First-principles data

Q: What does DFT-r2SCAN give for Nd2BiHfO4 in P4/mmm, no. 123?
A: The energy width ΔE of the transparent range above the lowest plasmon resonance is 1.01 eV, the energy width of the hyperbolic regime is 1.69 eV, the C* (CIE L*C*h) is 35, the L* is 45, the red–green coordinate a* is 35 and the b* component in CIE L*a*b* color space is -3.

Task: estimate the DFT-r2SCAN result for Ca3Sc4O8 in Cmcm.
Answer: energy width ΔE of the transparent range above the lowest plasmon resonance 3.22 eV, energy width of the hyperbolic regime 0.56 eV, C* (CIE L*C*h) 56, L* 42, red–green coordinate a* 40 and b* component in CIE L*a*b* color space 39